We ran r2SCAN on Y2Rh5Sb2 (space group P4/mmm) and found that its formation energy is -0.61 eV atom⁻¹. We ran r2SCAN on K$_{3}$Np$_{2}$TiS$_{6}$ (space group C2/m, No. 12) and found that its Ti–S nearest-neighbor distance is 2.59 Å, its Np–S nearest-neighbor distance is 2.80 Å and its K–S nearest-neighbor distance is 3.14 Å.